Calculated properties

* tetragonal W3Re (space group P4_2/mmc, #131): PBE density of states within about 0.2 eV of the Fermi level 0.770 states/eV per atom
* cubic elemental rubidium (space group Im-3m, #229): rev-vdW-DF2 density of states within about 0.2 eV of the Fermi level 0.897 states/eV per atom, mean Fermi velocity 7.226 10⁵ m/s
* tetragonal TiCd (space group P4/nmm, #129), (100) facet, 7.2 Å thick film: PBEsol density of states within about 0.2 eV of the Fermi level 1.329 states/eV per atom
* YH3 (space group Fm-3m): AM05 density of states within about 0.2 eV of the Fermi level 0.097 states/eV per atom
* trigonal Si2CGe (space group P3m1, #156), (11-20) facet, 5.2 Å thick film: PBEsol density of states within about 0.2 eV of the Fermi level 0.265 states/eV per atom
* indium(II) telluride-II, -1% biaxial strain parallel to (111): r²SCAN density of states within about 0.2 eV of the Fermi level 0.462 states/eV per atom, mean Fermi velocity 9.777 10⁵ m/s, mean in-plane stress, positive in tension -0.671 GPa
* tetragonal ditantalum silicide (space group I4/mcm, #140), at 8 gigapascals: PBEsol density of states within about 0.2 eV of the Fermi level 0.534 states/eV per atom, Drude plasma energy (mean over directions) 3.455 eV, Drude plasma energy (in the basal plane) 3.153 eV, Drude plasma energy (along c) 3.991 eV, resistivity times mean free path, ρλ (mean over directions) 17.77 10⁻¹⁶ Ω m², resistivity times mean free path, ρλ (in the basal plane) 19.40 10⁻¹⁶ Ω m²
* NiCuAl2 (space group P4/mmm): PBE density of states within about 0.2 eV of the Fermi level 0.231 states/eV per atom, mean Fermi velocity 8.682 10⁵ m/s
* D022 tantalum trialuminide: AM05 density of states within about 0.2 eV of the Fermi level 0.159 states/eV per atom, mean Fermi velocity 3.518 10⁵ m/s
* HfTiN2 (space group P-6m2): r²SCAN density of states within about 0.2 eV of the Fermi level 0.266 states/eV per atom, mean Fermi velocity 4.985 10⁵ m/s, Drude plasma energy (mean over directions) 4.194 eV, Drude plasma energy (in the basal plane) 3.234 eV, Drude plasma energy (along c) 5.643 eV, resistivity times mean free path, ρλ (mean over directions) 15.22 10⁻¹⁶ Ω m²
* purple plague (gold dialuminide) (space group Fm-3m, #225): PBE density of states within about 0.2 eV of the Fermi level 0.306 states/eV per atom, mean Fermi velocity 10.96 10⁵ m/s, shear modulus (Hill average) 38.37 GPa, Young's modulus (Hill average) 102.6 GPa, elastic constant C11 139.9 GPa, elastic constant C12 87.55 GPa
* tetragonal Ca2FeSbO6 (space group P4/mmm, #123): PBE density of states within about 0.2 eV of the Fermi level 0.300 states/eV per atom, spin polarisation near the Fermi level -63.71 %, largest spin moment on one atom 3.245 μB
* hexagonal TiMoN2 (space group P-6m2, #187), (11-20) facet, 8.6 Å thick film: LDA density of states within about 0.2 eV of the Fermi level 0.531 states/eV per atom
* hexagonal WMoN2 (space group P6_3/mmc, #194), [0001] axis strained uniaxially by +0.75%: PBEsol density of states within about 0.2 eV of the Fermi level 0.365 states/eV per atom, energy relative to the unstrained cell 1.131 meV/atom, uniaxial stress, positive in tension 5.131 GPa
* cubic zirconium(IV) carbide (space group Fm-3m, #225), lattice fixed to that of TaC: AM05 density of states within about 0.2 eV of the Fermi level 0.136 states/eV per atom, Drude plasma energy (mean over directions) 3.619 eV, resistivity times mean free path, ρλ (mean over directions) 25.56 10⁻¹⁶ Ω m²
* Bi3N4, sheet, two layers, turned 180°, N over N: PBE+D3(BJ) density of states within about 0.2 eV of the Fermi level 0.449 states/eV per atom, binding energy of the two layers 7.414 J/m²
* cubic PdIn (space group Pm-3m, #221): PBE density of states within about 0.2 eV of the Fermi level 0.385 states/eV per atom, mean Fermi velocity 9.255 10⁵ m/s, Drude plasma energy (mean over directions) 7.519 eV, resistivity times mean free path, ρλ (mean over directions) 8.974 10⁻¹⁶ Ω m²
* Ti2InC MAX phase, +1% biaxial strain parallel to (0001): PBE density of states within about 0.2 eV of the Fermi level 0.307 states/eV per atom
* face-centered cubic gold: SCAN density of states within about 0.2 eV of the Fermi level 0.274 states/eV per atom, mean Fermi velocity 13.89 10⁵ m/s
* CrB-type calcium monosilicide: PBE+D3(BJ) density of states within about 0.2 eV of the Fermi level 0.447 states/eV per atom, mean Fermi velocity 3.464 10⁵ m/s
* RuPtAgTi (space group F-43m): AM05 density of states within about 0.2 eV of the Fermi level 1.050 states/eV per atom, mean Fermi velocity 2.396 10⁵ m/s
* cubic AgCu2Ge (space group Fm-3m, #225): LDA (VWN) density of states within about 0.2 eV of the Fermi level 0.235 states/eV per atom, mean Fermi velocity 9.729 10⁵ m/s
* trigonal dititanium carbide (space group R-3m, #166): LDA (VWN) density of states within about 0.2 eV of the Fermi level 0.599 states/eV per atom, mean Fermi velocity 2.977 10⁵ m/s
* sudburyite (palladium monoantimonide): PBE density of states within about 0.2 eV of the Fermi level 0.449 states/eV per atom, mean Fermi velocity 8.198 10⁵ m/s